Computed values

compound & symmetry & system & functional & remark & result \\
\hline
BaSrCu$_{4}$O$_{4}$ & I$\bar{4}$m2, no. 119 & - & HSE06 hybrid DFT & - & theoretical smallest direct gap 2.95 eV \\
Mo2S3Se & - & sheet, +0.5% biaxial strain in its plane & GGA-PBE & doubtful & direction-averaged hole mass m$_{h}$ (harmonic mean) 3.060 m_0 \\